When the La-Y-Au-Zn compound LaYAuZn [No. 99] is calculated with DFT (r2SCAN), the 5d orbital population per Au atom (occupied states) is 9.6, the band center ε_5d − E_F of occupied Au states is -5.02 eV, the 3d orbital population per Zn atom (occupied states) is 9.9 and the band center ε_3d − E_F of occupied Zn states is -7.23 eV.
We ran DFT (r2SCAN) on MgSc2O4 [Fd-3m] and found that its crystal density is 3.54 g cm⁻³, its energy above the convex hull of competing phases is 45 meV per atom and its atomization energy per atom is 6.58 eV atom⁻¹.
We ran r2SCAN, against HSE06's band edges on a Ge(Sc) center in scandium niobium oxide Sc11Nb3O24 [No. 1] and found that its donor CTL below the CB minimum is 1.05 eV, its acceptor charge transition level referenced to the VBM is 3.75 eV and its deepest defect energy level (above the VBM or below the CBM, whichever is closer) is 1.05 eV.
When orthorhombic tridymite (SiO2) [C2221] (+5.4% shear strain between [001] and [100]) is calculated with HSE06+BSE, the binding energy of the lowest Q = 0 exciton is 1.341 eV and the BSE refractive index at 589 nm is 1.524. Experimentally, unstrained SiO2 (amorphous, fused quartz) has a refractive index of 1.46 (visible). Experimentally, unstrained SiO2 (α-quartz, P3121) has an exciton binding energy of 0.6 eV (single crystal, approximate, absorption edge minus first exciton peak).
We ran r2SCAN with HSE06 band edges on a F(O) center in bridgmanite (MgSiO3) (Wyckoff 4c, x = 0.47, y = 0.25, z = 0.6) (remark: further charges may be stable) and found that its zero-phonon line energy E_ZPL for capture of a hole by the defect with charge -1 is 7.02 eV, its lattice relaxation energy for hole capture by the -1 charge state is 2.14 eV, its mean energy of the phonons coupled to hole capture by a centre of charge -1 is 80 meV, its Huang–Rhys factor (lower bound) for hole capture in the -1 charge state is 26.6, its classical activation energy for non-radiative capture of a hole by the defect with charge -1 is 2.78 eV and its luminescence peak if a centre of charge -1 captures a hole radiatively is 4.88 eV.
When the Ta-Nb-Mo compound TaNb3Mo8 [No. 71] is calculated with DFT (r2SCAN), the bare intraband plasma frequency ħω_p is 6.96 eV, the minimum principal-axis bare plasma energy ħω_p,min is 6.57 eV, the ħω of the lowest plasmon is 11.02 eV, the −ε_1/ε_2 at 633 nm is 0.02, the solar absorptance α_s (opaque) is 34 % and the daylight transmittance of a 10 nm film is 16 %.
When electrons in lead tin telluride Pb3SnTe4 [No. 221] is calculated with HSE06 + spin-orbit coupling, the thermopower S with 1e+18 carriers/cm³ at 300 K is -3 μV K⁻¹, the thermopower S with 1e+19 carriers/cm³ at 300 K is -61 μV K⁻¹ and the thermopower S with 1e+20 carriers/cm³ at 300 K is -46 μV K⁻¹.
We ran r2SCAN+rVV10 on a (010) slab of SnPb4Se2Te3 [No. 44] (slab thickness = 9.5 Å) and found that its conduction band minimum below the vacuum level is 3.72 eV.
We ran DFT (r2SCAN) on the Ba-Ni-Sn compound BaNiSn2 [No. 166] and found that its 5p orbital population per Sn atom (occupied states) is 3.1 and its band center ε_5p − E_F of occupied Sn states is -2.65 eV.
We ran r2SCAN+rVV10 on SrNiF6(11-20) [R-3m] with a TiO2(100) [P42/mnm] overlayer and found that its work of separation (WoS) is 0.272 J m⁻², its shortest interfacial contact distance is 2.06 angstrom and its dipole-induced potential shift at the interface is 0.163 eV.
We ran r2SCAN+rVV10 with HSE06 band edges on Fm-3m Pd(100) on Fm-3m MgO(100) (remark: this method failed a lab check: a barrier's change between two metals on one substrate) and found that its barrier height Φ_Bn is 3.92 eV and its barrier height Φ_Bp is 2.78 eV.
When the Hf-Pd-Sn compound HfPd5Sn [No. 123] is calculated with DFT (r2SCAN), the C11 is 215 GPa, the C12 is 123 GPa, the C13 is 137 GPa, the C33 is 196 GPa, the C44 is 80.3 GPa and the C66 is 75.6 GPa.
We ran r2SCAN+rVV10 on the thallium barium uranium telluride Tl3Ba2UTe6 [No. 12] and found that its splitting between the top valence band and the next same-spin band is 0.01 eV.
We ran DFT (r2SCAN) on P [No. 74] and found that its DOS at the Fermi level is 0.071 per eV per atom.
We ran hybrid DFT (HSE06) on a (10-11) slab of 2H-ScCuO2 [No. 194] (top layer a half layer of Sc, then O, from the bulk band edges) and found that its conduction band minimum below the vacuum level is 0.29 eV.
When PdSiSb [No. 14] is calculated with DFT (r2SCAN), the Fermi-level density of states g(E_F) in the presence of SOC is 0.07 per eV per atom.